tetragonal NiSi3P4 [I-42m, tetragonal] was studied in r2SCAN, where its theoretical minimum direct energy gap equals 0.63 eV.
Within r2SCAN+rVV10, triclinic C15H11IO4 [P-1, triclinic] is found to have a valence-band hole effective mass at an angle of 6° to the reciprocal axis a* of 1.3 mₑ and an effective mass of holes at 5° to the b-axis of 2.6 mₑ.